{"formula": "GaSn2I5", "sg": "#140", "xc": "r2SCAN+rVV10", "unit-cell volume (Z = 4) [Å³]": 1139}
{"formula": "Sn3Zn2O5", "sg": "#139", "xc": "DFT (LDA)", "unit-cell volume [Å³]": 297.5, "number of atoms in the cell": 20, "volume per atom [Å³]": 14.87}
{"formula": "LaYSeP", "sg": "R3m", "xc": "DFT (r2SCAN)", "unit-cell volume (hexagonal axes) [Å³]": 308.8, "number of formula units Z": 3, "volume per atom [Å³]": 25.73}
{"formula": "Li3Mg2CuTl", "sg": "#160", "xc": "DFT (r2SCAN)", "unit-cell volume (hexagonal axes, 21 atoms) [Å³]": 372.1, "volume per atom [Å³]": 17.72}
{"formula": "BaSnSb2", "sg": "#140", "xc": "r2SCAN+rVV10", "unit-cell volume [Å³]": 535.2, "number of formula units Z": 4}
{"formula": "Gd2ZrO5", "sg": "Cmcm", "xc": "hybrid DFT (HSE06)", "unit-cell volume (Z = 4) [Å³]": 515.5}
{"formula": "ZrAgCd", "sg": "Pnma", "xc": "DFT (r2SCAN)", "unit-cell volume (12 atoms) [Å³]": 241.1, "volume per atom [Å³]": 20.09}
{"formula": "L12 Pt3Pb", "sg": "Pm-3m", "xc": "DFT-PBE", "unit-cell volume [Å³]": 70.22, "number of formula units Z": 1}
{"formula": "Sr3LaIn4", "sg": "#123", "xc": "HSEsol", "unit-cell volume [Å³]": 253.4, "number of atoms in the cell": 8, "volume per atom [Å³]": 31.67}
{"formula": "K2SnBr4", "sg": "#12", "xc": "hybrid DFT (HSE06)", "unit-cell volume [Å³]": 510.0, "number of formula units Z": 2}
{"formula": "Cs2CuO2", "sg": "#72", "xc": "DFT (r2SCAN)", "unit-cell volume (20 atoms) [Å³]": 463.6}
{"formula": "Zr3Pd4Sb4", "sg": "#121", "xc": "DFT (r2SCAN)", "unit-cell volume (Z = 2) [Å³]": 504.6}
{"formula": "magnesium telluride", "sg": "#216", "xc": "r2SCAN+rVV10", "unit-cell volume [Å³]": 267.0, "number of atoms in the cell": 8}
{"formula": "Zr2V2C3", "sg": "#6", "xc": "DFT (r2SCAN)", "unit-cell volume [Å³]": 86.10, "number of formula units Z": 1}
{"formula": "BaGeSiO5", "sg": "#11", "xc": "hybrid DFT (HSE06)", "unit-cell volume [Å³]": 512.0, "number of atoms in the cell": 32}
{"formula": "Li2Zn3F8", "sg": "#212", "xc": "DFT (r2SCAN)", "unit-cell volume [Å³]": 591.8, "number of atoms in the cell": 52, "volume per atom [Å³]": 11.38}
{"formula": "zinc antimonite", "sg": "#60", "xc": "r2SCAN+rVV10", "unit-cell volume [Å³]": 425.9, "number of formula units Z": 4}
{"formula": "MgInSiN3", "sg": "P21", "xc": "DFT (r2SCAN)", "unit-cell volume (24 atoms) [Å³]": 291.8}
{"formula": "cubic zinc telluride", "xc": "bond-order (force field)", "unit-cell volume [Å³]": 219.1, "number of formula units Z": 4}
{"formula": "NaSbSTe", "sg": "Pmm2", "xc": "PET-OMAD-S (machine-learned potential)", "unit-cell volume [Å³]": 306.6, "number of atoms in the cell": 12, "volume per atom [Å³]": 25.55}
{"formula": "Sr2HfTiO6", "sg": "#225", "xc": "DFT-PBEsol", "unit-cell volume [Å³]": 510.6, "number of atoms in the cell": 40, "volume per atom [Å³]": 12.76}
{"formula": "potassium hexafluorotantalate(V)", "sg": "#132", "xc": "DFT (r2SCAN)", "unit-cell volume [Å³]": 268.1, "number of atoms in the cell": 16, "volume per atom [Å³]": 16.75}
{"formula": "B5N3As2", "sg": "#44", "xc": "PET-MAD-S 1.6 (machine-learned potential)", "unit-cell volume [Å³]": 171.8, "number of formula units Z": 2, "volume per atom [Å³]": 8.591}
{"formula": "WFeIr2", "sg": "#123", "xc": "DFT (r2SCAN)", "unit-cell volume (Z = 1) [Å³]": 54.46, "volume per atom [Å³]": 13.61}
{"formula": "neodymium pyrosilicate", "sg": "#14", "xc": "DFT (r2SCAN)", "unit-cell volume (44 atoms) [Å³]": 546.5}
{"formula": "Bi2S2BrCl", "sg": "Pmm2", "xc": "rVV10", "unit-cell volume [Å³]": 178.7, "number of formula units Z": 1, "volume per atom [Å³]": 29.78}
{"formula": "Th2CuAgAs2O2", "sg": "P-4m2", "xc": "OFR2", "unit-cell volume [Å³]": 136.7, "number of atoms in the cell": 8, "volume per atom [Å³]": 17.08}
{"formula": "In2TeSe", "sg": "#156", "xc": "rev-vdW-DF2", "unit-cell volume [Å³]": 263.5, "number of formula units Z": 2, "volume per atom [Å³]": 32.93}
{"formula": "SnHfGe2", "sg": "#156", "xc": "hybrid DFT (HSE06)", "unit-cell volume [Å³]": 345.1, "number of atoms in the cell": 12}
{"formula": "InNbF6", "sg": "Fm-3m", "xc": "hybrid DFT (HSE06)", "unit-cell volume [Å³]": 836.3, "number of atoms in the cell": 32}
{"formula": "PdAuSn6", "sg": "R-3", "xc": "PET-OMat-S (machine-learned potential)", "unit-cell volume (hexagonal axes, 24 atoms) [Å³]": 611.7}
{"formula": "BaSrCa2Sb2O", "sg": "#107", "xc": "DFT (r2SCAN)", "unit-cell volume (Z = 2) [Å³]": 409.5}